Calculated properties

At the r2SCAN+U level, Ag3NiF6 [P2_1/c] shows a m(Ni) of 1.68 μ_B. At the r2SCAN meta-GGA level, La2YCo9 [R-3m] shows a m(La) of -0.32 μ_B and a m(Y) of -0.28 μ_B.